Computed values

Compound  Symmetry  Functional  Remark  Energy of mixing from Ga2PN and Al2PN in the P4/mmm structure [meV/atom]
AlGaPN  I-4m2  LDA (VWN)  doubtful: it includes the strain energy of another functional's geometry  11.69